Simulation summary

Compound	Symmetry	Theory	Result
CsCd(SCN)3	P21/c	DFT (r2SCAN)	mean Bader charge on cesium atoms 0.89 e; mean Bader charge on cadmium atoms 1.22 e; mean Bader charge on carbon atoms 0.55 e; mean Bader charge on nitrogen atoms -1.41 e; mean Bader charge on sulfur atoms 0.16 e
MnCo3Si4	#146	DFT (r2SCAN)	mean Bader charge on manganese atoms -0.08 e; mean Bader charge on cobalt atoms -0.44 e; mean Bader charge on silicon atoms 0.35 e
K3Sm2DyS6	#12	r2SCAN+rVV10	mean Bader charge on potassium atoms 0.80 e; mean Bader charge on samarium atoms 1.95 e; mean Bader charge on dysprosium atoms 1.97 e; mean Bader charge on sulfur atoms -1.38 e
C6H2K2N2O4	Pnma	r2SCAN+rVV10	mean Bader charge on potassium atoms 0.88 e; mean Bader charge on carbon atoms 0.97 e; mean Bader charge on oxygen atoms -1.29 e; mean Bader charge on nitrogen atoms -1.30 e; mean Bader charge on hydrogen atoms 0.10 e
Rh5PdPt6	#71	DFT (r2SCAN)	mean Bader charge on rhodium atoms 0.21 e; mean Bader charge on palladium atoms 0.08 e; mean Bader charge on platinum atoms -0.19 e
Rb3ScAs2	#72	r2SCAN+rVV10	mean Bader charge on rubidium atoms 0.72 e; mean Bader charge on scandium atoms 1.61 e; mean Bader charge on arsenic atoms -1.89 e
SrCaAg2I6	#148	r2SCAN+rVV10	mean Bader charge on silver atoms 0.37 e; mean Bader charge on strontium atoms 1.55 e; mean Bader charge on calcium atoms 1.53 e; mean Bader charge on iodine atoms -0.64 e
Nb14IrPt	#65	DFT (r2SCAN)	mean Bader charge on niobium atoms 0.25 e; mean Bader charge on iridium atoms -1.77 e; mean Bader charge on platinum atoms -1.71 e
Sc2NiAu3	#99	DFT (r2SCAN)	mean Bader charge on scandium atoms 1.65 e; mean Bader charge on nickel atoms -0.47 e; mean Bader charge on gold atoms -0.94 e
Y2ScVO6	#146	r2SCAN+U	mean Bader charge on yttrium atoms 2.22 e; mean Bader charge on scandium atoms 2.07 e; mean Bader charge on vanadium atoms 1.95 e; mean Bader charge on oxygen atoms -1.41 e
La6GeSb5	C2/m	r2SCAN+rVV10	mean Bader charge on lanthanum atoms 1.57 e; mean Bader charge on germanium atoms -1.67 e; mean Bader charge on antimony atoms -1.55 e
La6MgZn3	#11	DFT (r2SCAN)	mean Bader charge on lanthanum atoms 0.73 e; mean Bader charge on magnesium atoms -0.55 e; mean Bader charge on zinc atoms -1.29 e
EuPd2As2	#139	DFT (r2SCAN)	mean Bader charge on europium atoms 1.42 e; mean Bader charge on palladium atoms -0.31 e; mean Bader charge on arsenic atoms -0.40 e
Na2HgCdF6	P21/c	DFT (r2SCAN)	mean Bader charge on sodium atoms 0.91 e; mean Bader charge on mercury atoms 1.31 e; mean Bader charge on cadmium atoms 1.49 e; mean Bader charge on fluorine atoms -0.77 e
Cs5HAt4	#79	r2SCAN+rVV10	mean Bader charge on cesium atoms 0.79 e; mean Bader charge on hydrogen atoms -0.78 e; mean Bader charge on astatine atoms -0.79 e
Mg2PtSi2	#12	DFT (r2SCAN)	mean Bader charge on magnesium atoms 1.62 e; mean Bader charge on platinum atoms -2.35 e; mean Bader charge on silicon atoms -0.45 e
Zr3Pd2Zn9	Immm	DFT (r2SCAN)	mean Bader charge on zirconium atoms 1.52 e; mean Bader charge on palladium atoms -0.90 e; mean Bader charge on zinc atoms -0.31 e
Mn2Ga2Si	#164	DFT (r2SCAN)	mean Bader charge on manganese atoms 0.15 e; mean Bader charge on gallium atoms 0.01 e; mean Bader charge on silicon atoms -0.31 e
Mg3PtZn	#59	DFT (r2SCAN)	mean Bader charge on magnesium atoms 1.51 e; mean Bader charge on platinum atoms -3.08 e; mean Bader charge on zinc atoms -1.44 e
Sr3TiVO7	#107	r2SCAN+U	mean Bader charge on strontium atoms 1.60 e; mean Bader charge on titanium atoms 2.37 e; mean Bader charge on vanadium atoms 2.20 e; mean Bader charge on oxygen atoms -1.34 e
NaFe3(CO3)4	#155	r2SCAN+U	mean Bader charge on sodium atoms 0.90 e; mean Bader charge on iron atoms 1.75 e; mean Bader charge on carbon atoms 2.40 e; mean Bader charge on oxygen atoms -1.31 e
Na(H3PO4)(HSO4)	#4	r2SCAN+rVV10	mean Bader charge on sodium atoms 0.91 e; mean Bader charge on hydrogen atoms 0.68 e; mean Bader charge on phosphorus atoms 3.89 e; mean Bader charge on sulfur atoms 4.07 e; mean Bader charge on oxygen atoms -1.45 e
SrZn2	P63/mmc	DFT (r2SCAN)	mean Bader charge on strontium atoms 1.23 e; mean Bader charge on zinc atoms -0.62 e
Ca3ScSe4	#65	DFT (r2SCAN)	mean Bader charge on calcium atoms 1.46 e; mean Bader charge on scandium atoms 1.68 e; mean Bader charge on selenium atoms -1.51 e
FeCo5	P-3m1	DFT (r2SCAN)	mean Bader charge on iron atoms 0.26 e; mean Bader charge on cobalt atoms -0.05 e
Pd4Au3Al2	#12	DFT (r2SCAN)	mean Bader charge on palladium atoms -0.58 e; mean Bader charge on gold atoms -0.44 e; mean Bader charge on aluminum atoms 1.82 e
Sc6SbAs2Te3	C2/m	DFT (r2SCAN)	mean Bader charge on scandium atoms 1.59 e; mean Bader charge on antimony atoms -1.66 e; mean Bader charge on arsenic atoms -1.93 e; mean Bader charge on tellurium atoms -1.35 e
MgZrO3 (magnesium zirconate)	#161	DFT (r2SCAN)	mean Bader charge on magnesium atoms 1.76 e; mean Bader charge on zirconium atoms 2.66 e; mean Bader charge on oxygen atoms -1.47 e
BaMgGa3	#63	DFT (r2SCAN)	mean Bader charge on barium atoms 1.20 e; mean Bader charge on magnesium atoms 1.40 e; mean Bader charge on gallium atoms -0.86 e
TlBO2 (thallium metaborate)	#76	DFT (r2SCAN)	mean Bader charge on thallium atoms 0.74 e; mean Bader charge on boron atoms 2.42 e; mean Bader charge on oxygen atoms -1.58 e
CaIr3Sn2	#191	DFT (r2SCAN)	mean Bader charge on calcium atoms 1.48 e; mean Bader charge on iridium atoms -0.93 e; mean Bader charge on tin atoms 0.65 e
Ag2MgSnTe4	#82	r2SCAN+rVV10	mean Bader charge on silver atoms 0.15 e; mean Bader charge on magnesium atoms 1.59 e; mean Bader charge on tin atoms 0.83 e; mean Bader charge on tellurium atoms -0.68 e